DFT (PBEsol) predicts that a neutral W vacancy (next to 9 Nb and 5 W) in Nb4W3 in P1 (35-atom cell) (remark: doubtful: it relaxed to a cell whose proportions differ from the given one's by over 8%) has a D(E) averaged from about 0.4 eV below to about 0.4 eV above E<sub>F</sub> of 0.829 states/eV per atom.
r2SCAN meta-GGA gives Sb<sub>Te</sub> (site 1 of 2) in trigonal NbW<sub>3</sub>Se<sub>6</sub>Te<sub>2</sub> in P3m1 (substituted fraction x = 1/8) a D(E) averaged from about 0.4 eV below to about 0.4 eV above E<sub>F</sub> of 0.342 states/eV per atom.
r2SCAN meta-GGA predicts that In<sub>Mo</sub> in trigonal ZrMoS<sub>2</sub>Te<sub>2</sub> in P3m1 (substituted fraction x = 1/4) has a D(E) averaged from about 0.4 eV below to about 0.4 eV above E<sub>F</sub> of 0.490 states/eV per atom.
AM05 predicts that V<sub>Ir</sub><sup>0</sup> (site 4 of 4) in tetragonal ZrTa<sub>2</sub>Ir<sub>9</sub> in P4/mmm (24 atoms/cell) has a D(E) averaged from about 0.4 eV below to about 0.4 eV above E<sub>F</sub> of 0.622 states/eV per atom.
HSE06 hybrid DFT predicts that Hf6FeGe2 in P31m has a D(E) averaged from about 0.4 eV below to about 0.4 eV above E<sub>F</sub> of 0.750 states/eV per atom.
PBEsol+SOC gives Ga<sub>Mg</sub> in cubic ordered Mg<sub>0.5</sub>Zn<sub>0.5</sub>Ag in Fm-3m (substituted fraction x = 1/8) a D(E) averaged from about 0.4 eV below to about 0.4 eV above E<sub>F</sub> of 0.261 states/eV per atom.
DFT (PBEsol) predicts that Ta2NbSn3Se6 in P-62m has a D(E) averaged from about 0.4 eV below to about 0.4 eV above E<sub>F</sub> of 0.415 states/eV per atom and a max. Γ phonon freq. (computed cell) of 306.1 cm^-1.
r²SCAN+rVV10 gives V<sub>Co</sub><sup>0</sup> (next to 6 Co, 7 Ga and 1 Sn) in rhombohedral Co<sub>4</sub>Ga<sub>3</sub>Sn in R-3m (32 atoms/cell) (remark: doubtful: the run may have ended in a false, metastable or unconverged electronic or spin state) a D(E) averaged from about 0.4 eV below to about 0.4 eV above E<sub>F</sub> of 0.437 states/eV per atom, a spin polarization near the Fermi level of 1.23 %, a cell spin magnetic moment of 9.616 μ_B and a maximum local spin moment of 0.929 μ_B.
HSE12+SOC gives hexagonal NbSi<sub>2</sub>C<sub>3</sub> in P6<sub>3</sub>mc a D(E) averaged from about 0.4 eV below to about 0.4 eV above E<sub>F</sub> of 0.234 states/eV per atom.
r2SCAN meta-GGA predicts that Ti2NiPd in Cmmm has a D(E) averaged from about 0.4 eV below to about 0.4 eV above E<sub>F</sub> of 1.201 states/eV per atom.
HSE12 gives Nb2Ni2GeSi in Pmc21 a D(E) averaged from about 0.4 eV below to about 0.4 eV above E<sub>F</sub> of 0.363 states/eV per atom.
DFT (PBEsol) gives In<sub>i</sub><sup>0</sup> in trigonal La<sub>9</sub>In<sub>3</sub>C<sub>2</sub> in P-3m1 (28 atoms/cell) a D(E) averaged from about 0.4 eV below to about 0.4 eV above E<sub>F</sub> of 0.823 states/eV per atom.
DFT (PBEsol) predicts that Pt<sub>Pd</sub> in tetragonal Sr<sub>2</sub>Pd<sub>2</sub>Ag in P4/mbm (substituted fraction x = 1/12) has a D(E) averaged from about 0.4 eV below to about 0.4 eV above E<sub>F</sub> of 0.445 states/eV per atom.
SG4 gives tetragonal CaPtSi in P4/nmm a D(E) averaged from about 0.4 eV below to about 0.4 eV above E<sub>F</sub> of 0.656 states/eV per atom.
rev-vdW-DF2 predicts that monoclinic W<sub>3</sub>MoSe<sub>4</sub>Te<sub>4</sub> in Pm ((001)-plane biaxial strain: +1.5%) has a D(E) averaged from about 0.4 eV below to about 0.4 eV above E<sub>F</sub> of 0.314 states/eV per atom, a strain energy per atom of 5.694 meV per atom and a mean in-plane stress (negative in compression) of 2.469 GPa.
HSEsol gives rhombohedral V<sub>6</sub>AlSn in R-3 a D(E) averaged from about 0.4 eV below to about 0.4 eV above E<sub>F</sub> of 1.080 states/eV per atom.
DFT (PBEsol) gives V<sub>Zn</sub><sup>0</sup> in tetragonal YCuZnAl<sub>2</sub> in I4mm (25 atoms/cell) (remark: doubtful: the average over energy may be far from the value at the Fermi level itself, and can even change the other way) a D(E) averaged from about 0.4 eV below to about 0.4 eV above E<sub>F</sub> of 0.470 states/eV per atom.
DFT-LDA predicts that orthorhombic Pd<sub>6</sub>AuCu<sub>2</sub>Sn<sub>3</sub> in Pmmm ((010)-plane biaxial strain: -2.25%) has a D(E) averaged from about 0.4 eV below to about 0.4 eV above E<sub>F</sub> of 0.456 states/eV per atom.
DFT (PBEsol) gives monoclinic BaVAs<sub>2</sub>O<sub>8</sub> in C2/m (at p = 5 GPa) a D(E) averaged from about 0.4 eV below to about 0.4 eV above E<sub>F</sub> of 0.213 states/eV per atom, a spin polarization near the Fermi level of 96.07 % and a maximum local spin moment of 0.938 μ_B.
r2SCAN meta-GGA predicts that Gd<sub>V</sub> in D022 VAl<sub>3</sub> (substituted fraction x = 1/9) has a D(E) averaged from about 0.4 eV below to about 0.4 eV above E<sub>F</sub> of 0.283 states/eV per atom and a spin polarization near the Fermi level of -15.14 %.
r²SCAN+D3(BJ) gives a neutral S vacancy (site 4 of 4) in NbWS2Se2 in Cm (24-atom cell) a D(E) averaged from about 0.4 eV below to about 0.4 eV above E<sub>F</sub> of 0.464 states/eV per atom.
r²SCAN-L gives Al substituting for Ir in Nb3Ir in Pm-3n (1 in 8) a D(E) averaged from about 0.4 eV below to about 0.4 eV above E<sub>F</sub> of 0.773 states/eV per atom.
rev-vdW-DF2 gives orthorhombic Ti<sub>3</sub>TaC<sub>3</sub> in Cmcm a D(E) averaged from about 0.4 eV below to about 0.4 eV above E<sub>F</sub> of 0.373 states/eV per atom.
DFT-LDA gives rhombohedral Mo<sub>3</sub>PtSe<sub>8</sub> in R-3 a D(E) averaged from about 0.4 eV below to about 0.4 eV above E<sub>F</sub> of 0.732 states/eV per atom, a spin polarization near the Fermi level of -10.44 % and a maximum local spin moment of 0.927 μ_B.
HSE06 hybrid DFT predicts that a neutral Ti vacancy in MgTiPd in P4/nmm (54-atom cell) has a D(E) averaged from about 0.4 eV below to about 0.4 eV above E<sub>F</sub> of 0.460 states/eV per atom.
r²SCAN+SOC gives a neutral Pt vacancy (site 1 of 3) in Pt5Cu3 in R-3m (32-atom cell) a D(E) averaged from about 0.4 eV below to about 0.4 eV above E<sub>F</sub> of 0.713 states/eV per atom.
r²SCAN+D3(BJ) predicts that TaNb6VSe4 in I4mm has a D(E) averaged from about 0.4 eV below to about 0.4 eV above E<sub>F</sub> of 0.552 states/eV per atom, a max. Γ phonon freq. (computed cell) of 276.0 cm^-1 and an enthalpy of mixing ΔH<sub>mix</sub> from the P4mm end members TaNb<sub>3</sub>Se<sub>2</sub> and Nb<sub>3</sub>VSe<sub>2</sub> of 8.492 meV per atom.
HSE03 gives tetragonal Hf<sub>3</sub>TaIn<sub>8</sub> in I4/mmm a D(E) averaged from about 0.4 eV below to about 0.4 eV above E<sub>F</sub> of 0.502 states/eV per atom and an enthalpy of mixing ΔH<sub>mix</sub> from the P4/mmm end members HfIn<sub>2</sub> and TaIn<sub>2</sub> of 3.243 meV per atom.
DFT (PBEsol) predicts that P<sub>Te</sub> in triclinic Sn<sub>3</sub>AsTe<sub>2</sub> in P-1 (substituted fraction x = 1/12) has a D(E) averaged from about 0.4 eV below to about 0.4 eV above E<sub>F</sub> of 0.468 states/eV per atom.
DFT (PBEsol) gives Au substituting for Cu (next to 6 Al and 6 Cu) in AgCu4Al3 in P3m1 (6.25% Au) a D(E) averaged from about 0.4 eV below to about 0.4 eV above E<sub>F</sub> of 0.301 states/eV per atom.
r²SCAN+D3(BJ) predicts that a neutral Se vacancy (site 2 of 3) in TiSn3S5Se3 in P1 (24-atom cell) has a D(E) averaged from about 0.4 eV below to about 0.4 eV above E<sub>F</sub> of 0.153 states/eV per atom.
r²SCAN-L gives Mo<sub>Nb</sub> in tetragonal Sc<sub>2</sub>NbZn in P4/mmm (substituted fraction x = 1/8) (remark: doubtful: the average over energy may be far from the value at the Fermi level itself, and can even change the other way) a D(E) averaged from about 0.4 eV below to about 0.4 eV above E<sub>F</sub> of 0.919 states/eV per atom.